Simulation summary

r²SCAN run on Rb2LaAtO6 (space group R-3m) finished: electrons per atom (filled shells, Rb 4p) = 6.0, band centre from the valence band top (filled shells, Rb 4p) = -9.26 eV, electrons per atom (filled shells, La 5d) = 1.2, band centre from the valence band top (filled shells, La 5d) = -2.63 eV, electrons per atom (filled shells, La 4f) = 0.2, band centre from the valence band top (filled shells, La 4f) = -1.62 eV
r2SCAN+rVV10 run on La5RhTe4 (space group I4/mmm) finished: electrons per atom (filled shells, Te 5s) = 1.6, band centre from the Fermi level (filled shells, Te 5s) = -12.04 eV, electrons per atom (filled shells, Te 5p) = 4.4, band centre from the Fermi level (filled shells, Te 5p) = -3.78 eV